We ran r²SCAN on YbAgF4 [I4/mcm] and found that its E_hull is 0.0 meV per atom, its E_coh per atom is 4.54 eV/atom, its mass per unit volume is 7.09 g cm⁻³ and its heat of formation with spin-orbit effects included is -3.151 eV/atom. We ran r2SCAN+rVV10 on Cs4 Fe2 S5 [P1̄, No. 2] and found that its E_hull is 0.0 meV per atom, its E_coh per atom is 3.76 eV/atom and its mass per unit volume is 3.88 g cm⁻³. We ran r²SCAN on Na4Y3AsS8 [R-3m] and found that its E_hull is 44 meV per atom, its E_coh per atom is 4.44 eV/atom and its mass per unit volume is 3.24 g cm⁻³. We ran r2SCAN+rVV10 on As1 In1 Se3 [Cmc2₁, No. 36] and found that its E_hull is 4 meV per atom, its E_coh per atom is 3.16 eV/atom and its mass per unit volume is 5.74 g cm⁻³. When C₈H₁₀O₅ [P2₁, No. 4] is calculated with r2SCAN+rVV10, the E_hull is 297 meV per atom, the E_coh per atom is 4.72 eV/atom and the mass per unit volume is 1.63 g cm⁻³. We ran r2SCAN+rVV10 on F1 I1 K1 [I4/mmm, No. 139] and found that its E_hull is 65 meV per atom, its E_coh per atom is 3.00 eV/atom, its mass per unit volume is 3.80 g cm⁻³ and its heat of formation with spin-orbit effects included is -1.911 eV/atom. We ran r2SCAN+rVV10 on TlHg2InCl4 [P1] and found that its E_hull is 110 meV per atom, its E_coh per atom is 2.41 eV/atom, its mass per unit volume is 6.10 g cm⁻³ and its heat of formation with spin-orbit effects included is -0.905 eV/atom. We ran r2SCAN+rVV10 on zinc indium telluride (ZnIn₂Te₄) [P4̄2m, No. 111] and found that its E_hull is 0.0 meV per atom, its E_coh per atom is 2.90 eV/atom, its mass per unit volume is 5.71 g cm⁻³ and its heat of formation with spin-orbit effects included is -0.463 eV/atom. Measurements on ZnIn2Te4 (defect chalcopyrite, I-4) find a density of 5.83 g/cm³. When C₅H₆O₆U [P2₁/c, No. 14] is calculated with r2SCAN+rVV10, the E_hull is 128 meV per atom, the E_coh per atom is 5.35 eV/atom, the mass per unit volume is 3.53 g cm⁻³ and the heat of formation with spin-orbit effects included is -1.152 eV/atom. When Bi1 In1 Nb2 Rh2 [I4̄2d, No. 122] is calculated with r²SCAN, the E_hull is 13 meV per atom, the E_coh per atom is 5.10 eV/atom, the mass per unit volume is 9.85 g cm⁻³ and the heat of formation with spin-orbit effects included is -0.335 eV/atom. We ran r2SCAN+rVV10 on tellurium dioxide (TeO₂) [P1̄, No. 2] and found that its E_hull is 31 meV per atom, its E_coh per atom is 3.82 eV/atom, its mass per unit volume is 5.87 g cm⁻³ and its heat of formation with spin-orbit effects included is -1.071 eV/atom. In experiments on TeO2 (P41212), the cohesive energy is 241.8 kcal/mol and the formation enthalpy is -322.4 kJ/mol (298 K). In experiments on TeO2 (paratellurite, P41212), the density is 6 g/cm³ (293 K). When As1 Ba1 K1 S3 [P2₁/c, No. 14] is calculated with r2SCAN+rVV10, the E_hull is 0.0 meV per atom, the E_coh per atom is 3.96 eV/atom and the mass per unit volume is 3.44 g cm⁻³. When K4 Nb2 O7 [C2/m, No. 12] is calculated with r²SCAN, the E_hull is 53 meV per atom, the E_coh per atom is 5.27 eV/atom and the mass per unit volume is 2.98 g cm⁻³. When C4H6N7NaO2 [P21/c] is calculated with r2SCAN+rVV10, the E_hull is 222 meV per atom, the E_coh per atom is 4.56 eV/atom and the mass per unit volume is 1.84 g cm⁻³. When Ag1 Bi1 Mo2 O8 [I4̄m2, No. 119] is calculated with r²SCAN, the E_hull is 61 meV per atom, the E_coh per atom is 4.97 eV/atom, the mass per unit volume is 5.74 g cm⁻³ and the heat of formation with spin-orbit effects included is -1.655 eV/atom. We ran r2SCAN+rVV10 on At4 Si1 Sr4 [C2/m, No. 12] and found that its E_hull is 0.0 meV per atom, its mass per unit volume is 5.35 g cm⁻³ and its heat of formation with spin-orbit effects included is -1.234 eV/atom.